DFT results

When monoclinic tungsten molybdenum sulfide W₂Mo₃S₁₀ [No. 8] is calculated with r²SCAN+rVV10, the cell volume V is 542.0 Å³ and the number of formula units Z is 2.

We ran revPBE on trigonal ordered Mg₀.₅Zn₀.₅Se [No. 156] and found that its cell volume V is 103.6 Å³ and its number of atoms in the cell is 4.

We ran PBEsol on tetragonal lithium copper indium selenide LiCuIn₂Se₄ [No. 82] and found that its cell volume V (Z = 2) is 396.6 Å³.

We ran r2SCAN on orthorhombic Ir1 Mn1 Ni1 Sc1 Y1 [No. 62] and found that its cell volume V is 362.2 Å³ and its number of atoms in the cell is 20.

We ran r2SCAN on MnFeSi [Pnma] and found that its cell volume V is 146.9 Å³, its number of formula units Z is 4 and its volume per atom is 12.24 Å³.

When cubic Mg₂NiCu intermetallic [No. 225] is calculated with r2SCAN, the cell volume V is 230.7 Å³, the number of atoms in the cell is 16 and the volume per atom is 14.42 Å³.

We ran r²SCAN+rVV10 on orthorhombic potassium gallium antimonide K₃GaSb₂ [No. 72] and found that its cell volume V (Z = 4) is 891.4 Å³.

When orthorhombic carbon dioxide (CO₂) [No. 60] is calculated with r²SCAN+D3(BJ) (remark: doubtful: two programs disagree under rVV10), the cell volume V (Z = 4) is 171.2 Å³ and the volume per atom is 14.27 Å³.

We ran r2SCAN on ZnMoN2 [P63/mmc] and found that its cell volume V (Z = 2) is 79.12 Å³.

We ran MACE-MPA-0 (machine-learned potential) on CuCo2P2I2 [F-43m] and found that its cell volume V (Z = 8) is 1179 Å³ and its volume per atom is 21.05 Å³.

We ran r2SCAN on tetragonal barium iron tantalate (Ba₂FeTaO₆) [No. 123] (remark: not the ground state) and found that its cell volume V (Z = 1) is 134.8 Å³.

We ran PBEsol on GeSi9C2 [Pmm2] and found that its cell volume V is 197.0 Å³ and its number of formula units Z is 1.

When Ca6SeTe3S2 [C2] is calculated with PET-MAD-S 1.6 (machine-learned potential), the cell volume V is 676.9 Å³ and the number of formula units Z is 2.

We ran PBE on tetragonal Ni6 Se2 Si1 [No. 107] and found that its cell volume V is 241.4 Å³ and its number of atoms in the cell is 18.

We ran PBE+U on Rb2KMn3F9 [P63/mmc] and found that its cell volume V is 495.0 Å³ and its number of atoms in the cell is 30.

When cubic lead tungsten oxide PbWO₃ [No. 221] is calculated with r²SCAN+rVV10, the cell volume V is 63.51 Å³, the number of atoms in the cell is 5 and the volume per atom is 12.70 Å³.

We ran PBEsol+D3(BJ) on tetragonal sodium aluminum selenide NaAlSe₂ [No. 140] and found that its cell volume V is 342.6 Å³ and its number of atoms in the cell is 16.

When perovskite lanthanum lutetium oxide is calculated with PBEsol, the cell volume V is 288.5 Å³, the number of atoms in the cell is 20 and the volume per atom is 14.42 Å³.

We ran PBEsol+U on tetragonal strontium titanium tin oxide Sr₂TiSnO₆ [No. 87] and found that its cell volume V (Z = 2) is 254.0 Å³.

When WTeSe4 [P2/m] is calculated with LDA, the cell volume V (Z = 1) is 140.8 Å³.

When rhombohedral ordered Hf₀.₂₅Zr₀.₇₅O₂ [No. 166] is calculated with r2SCAN, the cell volume V (hexagonal axes, 36 atoms) is 392.7 Å³ and the volume per atom is 10.91 Å³.

When orthorhombic Al5 H4 La4 Si3 [No. 25] is calculated with PBE, the cell volume V is 283.2 Å³ and the number of formula units Z is 1.

When tetragonal Gd₄Ag₉In₃ intermetallic [No. 139] is calculated with r2SCAN, the cell volume V (32 atoms) is 682.2 Å³.

We ran r2SCAN on tetragonal MnRuSn intermetallic [No. 129] and found that its cell volume V (Z = 2) is 109.1 Å³.

When Re4Os2Ir [Cmcm] is calculated with r²SCANh, the cell volume V is 398.7 Å³ and the number of atoms in the cell is 28.

We ran r²SCAN+rVV10 on tetragonal NdPtGa₃ intermetallic [No. 119] and found that its cell volume V (Z = 2) is 187.0 Å³ and its volume per atom is 18.70 Å³.

We ran SevenNet-0+D3(BJ) (machine-learned potential) on monoclinic S2 Se4 Sn3 [No. 12] and found that its cell volume V (18 atoms) is 438.4 Å³ and its volume per atom is 24.36 Å³.

We ran LDA on cubic mercury antimonide HgSb₃ [No. 221] and found that its cell volume V is 101.5 Å³ and its number of formula units Z is 1.

We ran r2SCAN on Ta4Ga2N [P4/mmm] and found that its cell volume V is 106.5 Å³ and its number of formula units Z is 1.

When orthorhombic tungsten manganese boride W₂Mn₃B₅ [No. 38] is calculated with r2SCAN, the cell volume V (40 atoms) is 376.8 Å³.

When tetragonal silver bismuth sulfide Ag₃BiS₄ [No. 121] is calculated with BEEF-vdW, the cell volume V is 421.6 Å³ and the number of atoms in the cell is 16.

We ran r²SCAN+rVV10 on orthorhombic Br2 Cl1 Tl3 [No. 71] and found that its cell volume V (12 atoms) is 416.3 Å³ and its volume per atom is 34.69 Å³.